stannite SnMnCu$_2$Se$_4$ (space group I$\bar{4}$2m) by r²SCAN => rigidity modulus 21.7 GPa, E-modulus 58.1 GPa, Poisson's ratio ν 0.34, volumetric mass density 5.40 g/cm³, bulk modulus under hydrostatic loading 60.6 GPa, universal anisotropy index (5G_V/G$_R$ + K$_V$/K$_R$ − 6) 0.94; vs measured: density 5.43 g/cm³ (tetragonal, X-ray density)
tetragonal Ni$_9$TaSi$_2$ (space group P4/mmm) by r²SCAN => rigidity modulus 111 GPa, E-modulus 289 GPa, Poisson's ratio ν 0.30, volumetric mass density 9.67 g/cm³, bulk modulus under hydrostatic loading 239 GPa, universal anisotropy index (5G_V/G$_R$ + K$_V$/K$_R$ − 6) 0.38
monoclinic Ti$_2$Hf$_2$C$_3$ (space group C2/m) by r²SCAN => rigidity modulus 151 GPa, E-modulus 359 GPa, Poisson's ratio ν 0.19, volumetric mass density 8.91 g/cm³, bulk modulus under hydrostatic loading 194 GPa, universal anisotropy index (5G_V/G$_R$ + K$_V$/K$_R$ − 6) 0.11
cubic AlB$_3$N$_4$ (space group P$\bar{4}$3m) by r²SCAN => rigidity modulus 253 GPa, E-modulus 601 GPa
monoclinic InCdAgS$_3$ (space group Cm) by r²SCAN+rVV10 => rigidity modulus 13.7 GPa, E-modulus 38.4 GPa, Poisson's ratio ν 0.40, volumetric mass density 4.86 g/cm³, bulk modulus under hydrostatic loading 61.8 GPa, universal anisotropy index (5G_V/G$_R$ + K$_V$/K$_R$ − 6) 1.6
orthorhombic Ir$_2$Dy$_2$Li (space group Immm) by r²SCAN => rigidity modulus 37 GPa, E-modulus 98 GPa
tetragonal Zn$_2$SbI (space group I$\bar{4}$2d) by r²SCAN => rigidity modulus 15 GPa, E-modulus 38 GPa
VMn5Si2 (space group R-3m) by r²SCAN => rigidity modulus 129 GPa, E-modulus 325 GPa, Poisson's ratio ν 0.26, volumetric mass density 7.09 g/cm³, bulk modulus under hydrostatic loading 228 GPa, universal anisotropy index (5G_V/G$_R$ + K$_V$/K$_R$ − 6) 0.47
PdTaF6 (space group C2/m) by r²SCAN+rVV10 => rigidity modulus 12.3 GPa, E-modulus 32.1 GPa, Poisson's ratio ν 0.31, volumetric mass density 5.74 g/cm³, bulk modulus under hydrostatic loading 21.8 GPa, universal anisotropy index (5G_V/G$_R$ + K$_V$/K$_R$ − 6) 5.1
orthorhombic Sc$_4$As$_3$Te (space group Cmmm) by r²SCAN+rVV10 => rigidity modulus 60 GPa, E-modulus 146 GPa
BiZn2IrO8 (space group Cmmm) by r²SCAN => rigidity modulus 57.1 GPa, E-modulus 152 GPa, Poisson's ratio ν 0.33, volumetric mass density 7.92 g/cm³, bulk modulus under hydrostatic loading 149 GPa, universal anisotropy index (5G_V/G$_R$ + K$_V$/K$_R$ − 6) 1.6
tetragonal PtNi$_3$ (space group P4/mmm) by r²SCAN => rigidity modulus 92.0 GPa, E-modulus 243 GPa, Poisson's ratio ν 0.32, volumetric mass density 12.9 g/cm³, bulk modulus under hydrostatic loading 222 GPa, universal anisotropy index (5G_V/G$_R$ + K$_V$/K$_R$ − 6) 0.89
cubic IrMgLa$_4$ (space group F$\bar{4}$3m) by r²SCAN => rigidity modulus 18.3 GPa, E-modulus 48.6 GPa, Poisson's ratio ν 0.33, volumetric mass density 6.85 g/cm³, bulk modulus under hydrostatic loading 47.2 GPa, universal anisotropy index (5G_V/G$_R$ + K$_V$/K$_R$ − 6) 0.12
tetragonal Ag$_2$ZrY$_3$ (space group P4/mmm) by r²SCAN => rigidity modulus 30.4 GPa, E-modulus 79.0 GPa, Poisson's ratio ν 0.30, volumetric mass density 6.30 g/cm³, bulk modulus under hydrostatic loading 65.0 GPa, universal anisotropy index (5G_V/G$_R$ + K$_V$/K$_R$ − 6) 0.17
trigonal Ti$_3$ZrC$_2$S$_2$ (space group P3m1) by r²SCAN => rigidity modulus 135 GPa, E-modulus 325 GPa, Poisson's ratio ν 0.20, volumetric mass density 5.07 g/cm³, bulk modulus under hydrostatic loading 182 GPa, universal anisotropy index (5G_V/G$_R$ + K$_V$/K$_R$ − 6) 0.07
hexagonal Y$_4$C$_2$SeS (space group P$\bar{6}$m2) by r²SCAN => rigidity modulus 75.0 GPa, E-modulus 182 GPa, Poisson's ratio ν 0.22, volumetric mass density 5.15 g/cm³, bulk modulus under hydrostatic loading 107 GPa, universal anisotropy index (5G_V/G$_R$ + K$_V$/K$_R$ − 6) 0.03